{"formula": "V4O3F9(001)", "sg": "C2", "case": "top layer half a layer of O, then F", "xc": "r²SCAN+U", "outward displacement of the outermost O atoms relative to the slab centre [Å]": -0.21}
{"formula": "Al2TeSe2(110)", "sg": "I4_1md", "case": "top layer half a layer of Se, then Al", "xc": "r²SCAN+rVV10", "outward displacement of the outermost Se atoms relative to the slab centre [Å]": 0.06}
{"formula": "ZrSi2-type TiGe2(010)", "case": "top layer Ge, then Ti", "xc": "r2SCAN meta-GGA", "outward displacement of the outermost Ge atoms relative to the slab centre [Å]": -0.06}
{"formula": "CsGaTe2(110)", "sg": "C2/c", "case": "top layer 2 Te, then Ga", "xc": "r²SCAN+rVV10", "outward displacement of the outermost Te atoms relative to the slab centre [Å]": 0.07}